Calculations on Sr3CaCu2 [P4/mmm, no. 123] with r2SCAN yield a resistivity at 300 K of 27 μΩ cm.
With r2SCAN, we obtain for Y2RhPtSi4 [Amm2] an absorption of a small sphere in water (400 to 700 nm) of 19 μm²/μm³ and an absorption of a small sphere in water (700 to 1350 nm) of 7.0 μm²/μm³.
Calculations on dititanium carbide (Ti2C) [Pnma, no. 62] with r2SCAN yield a field gradient Vzz (C) of 0.51 ×10²¹ V/m² and a field gradient's asymmetry (C) of 0.09.
Calculations on Ca2Ru4Ge2AsP [Amm2, no. 38] with HSE06 yield an energy of formation of -0.8 eV per atom.
Calculations on rocksalt tin arsenide [Fm-3m, no. 225] with r2SCAN yield a plasma energy of 8.8 eV, a root mean square Fermi speed of 1.51 ×10⁶ m/s, a coupling weighted logarithmic mean phonon energy of 14 meV, a coupling weighted root mean square phonon energy of 14 meV, a lambda times mean square phonon energy of 110 meV² and a phonon energy below which half of lambda lies of 15 meV.
Calculations on the cubic CsF (100)/tetragonal SnO2 (100) heterointerface with r2SCAN+rVV10 with HSE06 band edges yield a valence offset (film less substrate) of 2.07 eV and a conduction offset (film less substrate) of 6.57 eV.
Calculations on zeolite Li-A(BW) (LiAlSiO4·H2O) with r2SCAN yield a rms displacement at 298 K (H, a) of 0.236 Å, a rms displacement at 298 K (H, b) of 0.241 Å, a rms displacement at 298 K (H, c) of 0.287 Å, a rms displacement at 298 K (Si, a) of 0.075 Å, a rms displacement at 298 K (Si, b) of 0.073 Å and a rms displacement at 298 K (Si, c) of 0.070 Å.
With r2SCAN, we obtain for LaNiSn3 [Cmmm, no. 65] (remark: metallic, and in good metals electrons carry most of the heat) a bulk over shear modulus of 1.63, a longitudinal sound speed of 4.33 km/s, a transverse sound speed of 2.51 km/s, a mean sound speed of 2.79 km/s, a Debye temperature of 286 K and a minimum lattice thermal conductivity of 0.62 W/(m K).
Calculations on a neutral Ti vacancy defect in TiCu2 [Cmcm, no. 63] (titanium chemical potential at its upper limit) with r2SCAN yield a defect formation energy of 1.9 eV.
With r2SCAN, we obtain for BaIn2As2O7 [R32] a field gradient Vzz (Ba) of -4.17 ×10²¹ V/m², a field gradient's asymmetry (Ba) of 0.00, a quadrupole coupling size (Ba) of 23.8 MHz, a highest NQR line (Ba) of 11.9 MHz, a field gradient Vzz (In) of -9.11 ×10²¹ V/m² and a field gradient's asymmetry (In) of 0.00.
With r2SCAN+D4, we obtain for BeMg3S4 [P-43m, no. 215] a mean electron mass of 0.53 electron masses.
Calculations on TiV3 [Fm-3m, no. 225] with r2SCAN yield a nearest neighbours (Ti–V) of 2.68 Å and a nearest neighbours (V–V) of 2.68 Å.
Calculations on a P vacancy defect in In4As3P [P-43m, no. 215] (at the chemical potential limit most favorable to the defect) with r2SCAN+rVV10 with HSE06 band edges (remark: further charges may be stable) yield a formation energy with Fermi level at valence band top (charge +3) of 1.53 eV, a formation energy with Fermi level at valence band top (charge +2) of 1.76 eV, a formation energy with Fermi level at valence band top (charge +1) of 1.50 eV, a formation energy with Fermi level at valence band top (charge -1) of 2.78 eV and a formation energy with Fermi level at valence band top (charge -2) of 4.19 eV.
Calculations on Sr3In2Ga3 [Cmcm, no. 63] with r2SCAN yield a field gradient Vzz (In) of -3.53 ×10²¹ V/m², a field gradient's asymmetry (In) of 0.71, a quadrupole coupling size (In) of 65.8 MHz and a highest NQR line (In) of 10.5 MHz.
Calculations on Sc2As [P4/nmm, no. 129] with MACE-MPA-0 (machine-learned potential) yield a volume of 20 Å³ per atom.
Calculations on La2Mn2Ni15 [R-3m, no. 166] with r2SCAN yield an electrons per atom (filled shells, Ni 3d) of 8.8 and a band centre from the Fermi level (filled shells, Ni 3d) of -2.06 eV.